compound, space group, functional, result
La2Pd4GaAl, "P-3m1, no. 164", r2SCAN, free-carrier plasma frequency 4.78 eV; rms Fermi velocity ⟨v_F²⟩^(1/2) 6.08 ×10⁵ m/s; ρ·λ 13.8 ×10⁻¹⁶ Ω m²; smallest intraband plasma frequency 3.40 eV; largest principal value of ωp 5.35 eV; product of resistivity and electron mean free path along the most favourable axis 11.6 ×10⁻¹⁶ Ω m²
Mg3Pd3In2, "Immm, no. 71", r2SCAN, free-carrier plasma frequency 5.52 eV; rms Fermi velocity ⟨v_F²⟩^(1/2) 7.89 ×10⁵ m/s; ρ·λ 14.8 ×10⁻¹⁶ Ω m²; smallest intraband plasma frequency 4.67 eV; largest principal value of ωp 6.29 eV; product of resistivity and electron mean free path along the most favourable axis 10.9 ×10⁻¹⁶ Ω m²
Hf3RhPd2Al3, "P-62m, no. 189", r2SCAN, free-carrier plasma frequency 3.20 eV; rms Fermi velocity ⟨v_F²⟩^(1/2) 3.08 ×10⁵ m/s; ρ·λ 18.4 ×10⁻¹⁶ Ω m²; smallest intraband plasma frequency 1.69 eV; largest principal value of ωp 5.01 eV; product of resistivity and electron mean free path along the most favourable axis 8.69 ×10⁻¹⁶ Ω m²
Mg2NbIr5B2, "P4/mbm, no. 127", r2SCAN, free-carrier plasma frequency 3.52 eV; rms Fermi velocity ⟨v_F²⟩^(1/2) 4.62 ×10⁵ m/s; ρ·λ 22.0 ×10⁻¹⁶ Ω m²; smallest intraband plasma frequency 2.96 eV; largest principal value of ωp 4.42 eV; product of resistivity and electron mean free path along the most favourable axis 12.6 ×10⁻¹⁶ Ω m²
CaPt2AlSn, "P4/nmm, no. 129", r2SCAN, free-carrier plasma frequency 4.42 eV; rms Fermi velocity ⟨v_F²⟩^(1/2) 5.16 ×10⁵ m/s; ρ·λ 14.3 ×10⁻¹⁶ Ω m²; smallest intraband plasma frequency 3.26 eV; largest principal value of ωp 4.90 eV; product of resistivity and electron mean free path along the most favourable axis 11.2 ×10⁻¹⁶ Ω m²
SbAs2P, R3m, r2SCAN+rVV10, free-carrier plasma frequency 2.19 eV; rms Fermi velocity ⟨v_F²⟩^(1/2) 7.15 ×10⁵ m/s; ρ·λ 76.3 ×10⁻¹⁶ Ω m²; smallest intraband plasma frequency 2.13 eV; largest principal value of ωp 2.29 eV; product of resistivity and electron mean free path along the most favourable axis 67.9 ×10⁻¹⁶ Ω m²
Sr2AuBi2, "C2/m, no. 12", r2SCAN+rVV10, free-carrier plasma frequency 1.45 eV; rms Fermi velocity ⟨v_F²⟩^(1/2) 4.52 ×10⁵ m/s; ρ·λ 116 ×10⁻¹⁶ Ω m²; smallest intraband plasma frequency 0.95 eV; largest principal value of ωp 1.68 eV; product of resistivity and electron mean free path along the most favourable axis 91.7 ×10⁻¹⁶ Ω m²
La3Co4Sn13, Pm-3n, r2SCAN, free-carrier plasma frequency 1.84 eV; rms Fermi velocity ⟨v_F²⟩^(1/2) 2.78 ×10⁵ m/s; ρ·λ 44.7 ×10⁻¹⁶ Ω m²
ScMnC2, P63/mmc, r2SCAN, free-carrier plasma frequency 2.21 eV; rms Fermi velocity ⟨v_F²⟩^(1/2) 2.68 ×10⁵ m/s; ρ·λ 28.1 ×10⁻¹⁶ Ω m²; smallest intraband plasma frequency 1.96 eV; largest principal value of ωp 2.64 eV; product of resistivity and electron mean free path along the most favourable axis 20.4 ×10⁻¹⁶ Ω m²
Ti6FeIn2, Amm2, r2SCAN, free-carrier plasma frequency 1.05 eV; rms Fermi velocity ⟨v_F²⟩^(1/2) 0.99 ×10⁵ m/s; ρ·λ 48.2 ×10⁻¹⁶ Ω m²; smallest intraband plasma frequency 0.87 eV; largest principal value of ωp 1.16 eV; product of resistivity and electron mean free path along the most favourable axis 40.4 ×10⁻¹⁶ Ω m²
Fe3Nb(PO4)6, "R3, no. 146", r2SCAN+U, free-carrier plasma frequency 0.57 eV; rms Fermi velocity ⟨v_F²⟩^(1/2) 0.79 ×10⁵ m/s; ρ·λ 130 ×10⁻¹⁶ Ω m²; smallest intraband plasma frequency 0.30 eV; largest principal value of ωp 0.89 eV; product of resistivity and electron mean free path along the most favourable axis 57.6 ×10⁻¹⁶ Ω m²
NbV5Mo4, "P4/mmm, no. 123", r2SCAN, free-carrier plasma frequency 6.29 eV; rms Fermi velocity ⟨v_F²⟩^(1/2) 4.90 ×10⁵ m/s; ρ·λ 6.80 ×10⁻¹⁶ Ω m²; smallest intraband plasma frequency 5.07 eV; largest principal value of ωp 6.82 eV; product of resistivity and electron mean free path along the most favourable axis 5.73 ×10⁻¹⁶ Ω m²
Sc2CoSi2, "C2/m, no. 12", r2SCAN, free-carrier plasma frequency 2.31 eV; rms Fermi velocity ⟨v_F²⟩^(1/2) 2.44 ×10⁵ m/s; ρ·λ 24.8 ×10⁻¹⁶ Ω m²; smallest intraband plasma frequency 1.74 eV; largest principal value of ωp 2.54 eV; product of resistivity and electron mean free path along the most favourable axis 19.8 ×10⁻¹⁶ Ω m²
Sr2BiAs2, "P4/mbm, no. 127", r2SCAN+rVV10, free-carrier plasma frequency 2.90 eV; rms Fermi velocity ⟨v_F²⟩^(1/2) 3.94 ×10⁵ m/s; ρ·λ 30.1 ×10⁻¹⁶ Ω m²; smallest intraband plasma frequency 2.23 eV; largest principal value of ωp 3.90 eV; product of resistivity and electron mean free path along the most favourable axis 22.8 ×10⁻¹⁶ Ω m²
Zr2Ni2Cu2InAl, "P-4m2, no. 115", r2SCAN, free-carrier plasma frequency 3.28 eV; rms Fermi velocity ⟨v_F²⟩^(1/2) 3.94 ×10⁵ m/s; ρ·λ 18.9 ×10⁻¹⁶ Ω m²; smallest intraband plasma frequency 3.20 eV; largest principal value of ωp 3.31 eV; product of resistivity and electron mean free path along the most favourable axis 18.4 ×10⁻¹⁶ Ω m²
MgZrPdAu, "F-43m, no. 216", r2SCAN, free-carrier plasma frequency 5.46 eV; rms Fermi velocity ⟨v_F²⟩^(1/2) 5.89 ×10⁵ m/s; ρ·λ 10.2 ×10⁻¹⁶ Ω m²
LiPdCd2, "Fm-3m, no. 225", r2SCAN, free-carrier plasma frequency 8.06 eV; rms Fermi velocity ⟨v_F²⟩^(1/2) 11.6 ×10⁵ m/s; ρ·λ 9.03 ×10⁻¹⁶ Ω m²
Y2ScPt4Ga3, "P-4m2, no. 115", r2SCAN, free-carrier plasma frequency 3.43 eV; rms Fermi velocity ⟨v_F²⟩^(1/2) 3.85 ×10⁵ m/s; ρ·λ 17.8 ×10⁻¹⁶ Ω m²; smallest intraband plasma frequency 2.73 eV; largest principal value of ωp 3.73 eV; product of resistivity and electron mean free path along the most favourable axis 14.6 ×10⁻¹⁶ Ω m²
MnPd2Au2, "C2/m, no. 12", r2SCAN, free-carrier plasma frequency 3.90 eV; rms Fermi velocity ⟨v_F²⟩^(1/2) 5.38 ×10⁵ m/s; ρ·λ 18.5 ×10⁻¹⁶ Ω m²; smallest intraband plasma frequency 3.45 eV; largest principal value of ωp 4.16 eV; product of resistivity and electron mean free path along the most favourable axis 16.8 ×10⁻¹⁶ Ω m²
YAg3In2, "C2/m, no. 12", r2SCAN, free-carrier plasma frequency 3.87 eV; rms Fermi velocity ⟨v_F²⟩^(1/2) 5.48 ×10⁵ m/s; ρ·λ 19.9 ×10⁻¹⁶ Ω m²; smallest intraband plasma frequency 2.98 eV; largest principal value of ωp 4.45 eV; product of resistivity and electron mean free path along the most favourable axis 16.0 ×10⁻¹⁶ Ω m²
Rh2CuZn, "Cm, no. 8", r2SCAN, free-carrier plasma frequency 4.10 eV; rms Fermi velocity ⟨v_F²⟩^(1/2) 3.10 ×10⁵ m/s; ρ·λ 10.2 ×10⁻¹⁶ Ω m²; smallest intraband plasma frequency 3.63 eV; largest principal value of ωp 4.73 eV; product of resistivity and electron mean free path along the most favourable axis 8.28 ×10⁻¹⁶ Ω m²
Zr6MnSi2, "P-62m, no. 189", r2SCAN, free-carrier plasma frequency 2.50 eV; rms Fermi velocity ⟨v_F²⟩^(1/2) 2.25 ×10⁵ m/s; ρ·λ 19.3 ×10⁻¹⁶ Ω m²; smallest intraband plasma frequency 1.97 eV; largest principal value of ωp 3.31 eV; product of resistivity and electron mean free path along the most favourable axis 11.1 ×10⁻¹⁶ Ω m²
GdZnSn2, "P4/nmm, no. 129", r2SCAN, free-carrier plasma frequency 4.40 eV; rms Fermi velocity ⟨v_F²⟩^(1/2) 6.89 ×10⁵ m/s; ρ·λ 18.7 ×10⁻¹⁶ Ω m²; smallest intraband plasma frequency 3.65 eV; largest principal value of ωp 4.74 eV; product of resistivity and electron mean free path along the most favourable axis 16.9 ×10⁻¹⁶ Ω m²
Y3Rh8Bi, "R3m, no. 160", r2SCAN, free-carrier plasma frequency 3.13 eV; rms Fermi velocity ⟨v_F²⟩^(1/2) 3.76 ×10⁵ m/s; ρ·λ 19.5 ×10⁻¹⁶ Ω m²; smallest intraband plasma frequency 3.08 eV; largest principal value of ωp 3.15 eV; product of resistivity and electron mean free path along the most favourable axis 18.9 ×10⁻¹⁶ Ω m²
La2Pt3CuZn4, "P-4m2, no. 115", r2SCAN, free-carrier plasma frequency 4.44 eV; rms Fermi velocity ⟨v_F²⟩^(1/2) 5.38 ×10⁵ m/s; ρ·λ 13.9 ×10⁻¹⁶ Ω m²; smallest intraband plasma frequency 3.67 eV; largest principal value of ωp 4.77 eV; product of resistivity and electron mean free path along the most favourable axis 11.6 ×10⁻¹⁶ Ω m²
TiPdAuIn, "F-43m, no. 216", r2SCAN, free-carrier plasma frequency 4.33 eV; rms Fermi velocity ⟨v_F²⟩^(1/2) 4.73 ×10⁵ m/s; ρ·λ 12.8 ×10⁻¹⁶ Ω m²
ordered Sr0.5Ca1.5Pd, "C2/m, no. 12", r2SCAN+rVV10, free-carrier plasma frequency 2.82 eV; rms Fermi velocity ⟨v_F²⟩^(1/2) 4.51 ×10⁵ m/s; ρ·λ 29.8 ×10⁻¹⁶ Ω m²; smallest intraband plasma frequency 2.67 eV; largest principal value of ωp 3.08 eV; product of resistivity and electron mean free path along the most favourable axis 26.5 ×10⁻¹⁶ Ω m²
ZrNbAu2Ge4, "P4mm, no. 99", r2SCAN, free-carrier plasma frequency 3.03 eV; rms Fermi velocity ⟨v_F²⟩^(1/2) 4.94 ×10⁵ m/s; ρ·λ 28.1 ×10⁻¹⁶ Ω m²; smallest intraband plasma frequency 2.21 eV; largest principal value of ωp 3.37 eV; product of resistivity and electron mean free path along the most favourable axis 23.0 ×10⁻¹⁶ Ω m²
Mg6In2Ga, "P-62m, no. 189", r2SCAN, free-carrier plasma frequency 5.31 eV; rms Fermi velocity ⟨v_F²⟩^(1/2) 8.75 ×10⁵ m/s; ρ·λ 16.6 ×10⁻¹⁶ Ω m²; smallest intraband plasma frequency 3.96 eV; largest principal value of ωp 7.30 eV; product of resistivity and electron mean free path along the most favourable axis 10.0 ×10⁻¹⁶ Ω m²
Rh2PdCu9, P4/mmm, r2SCAN, free-carrier plasma frequency 4.96 eV; rms Fermi velocity ⟨v_F²⟩^(1/2) 3.94 ×10⁵ m/s; ρ·λ 8.93 ×10⁻¹⁶ Ω m²; smallest intraband plasma frequency 4.94 eV; largest principal value of ωp 4.97 eV; product of resistivity and electron mean free path along the most favourable axis 8.93 ×10⁻¹⁶ Ω m²
Ba2RhIrZn6, "R-3m, no. 166", r2SCAN, free-carrier plasma frequency 3.01 eV; rms Fermi velocity ⟨v_F²⟩^(1/2) 3.95 ×10⁵ m/s; ρ·λ 24.7 ×10⁻¹⁶ Ω m²; smallest intraband plasma frequency 2.89 eV; largest principal value of ωp 3.25 eV; product of resistivity and electron mean free path along the most favourable axis 21.7 ×10⁻¹⁶ Ω m²
La3RhPd, "P-1, no. 2", r2SCAN, free-carrier plasma frequency 2.45 eV; rms Fermi velocity ⟨v_F²⟩^(1/2) 2.75 ×10⁵ m/s; ρ·λ 24.0 ×10⁻¹⁶ Ω m²; smallest intraband plasma frequency 2.16 eV; largest principal value of ωp 2.75 eV; product of resistivity and electron mean free path along the most favourable axis 19.3 ×10⁻¹⁶ Ω m²